Calculated properties

We ran r2SCAN+rVV10 on HfSi3O8 (space group Immm) (remark: doubtful: it includes the strain energy of another functional's geometry) and found that its energy relative to the composition-weighted average of HfO₂ and SiO₂ in their P42/mnm forms is 171.4 meV atom⁻¹.
We ran HSE06 + SOC on holes in LiLa2SbO6 (space group P21/c) and found that its Seebeck coefficient at 900 K and a carrier concentration of 1e+18 cm⁻³ is 849 uV/K, its Seebeck coefficient at 900 K and a carrier concentration of 1e+19 cm⁻³ is 651 uV/K, its Seebeck coefficient at 900 K and a carrier concentration of 1e+20 cm⁻³ is 452 uV/K and its Seebeck coefficient at 900 K and a carrier concentration of 1e+21 cm⁻³ is 255 uV/K.
When calcium titanate (space group R-3c, rhombohedral) is calculated with r2SCAN meta-GGA, the shortest Ti–O distance is 1.95 Å and the shortest Ca–O distance is 2.34 Å.
When Bi2Sn4Se7 (space group C2/m) is calculated with HSE06 + SOC, the Seebeck coefficient at zero doping and T = 300 K is -59 uV/K, the Seebeck coefficient at zero doping and T = 600 K is -51 uV/K and the Seebeck coefficient at zero doping and T = 900 K is -43 uV/K.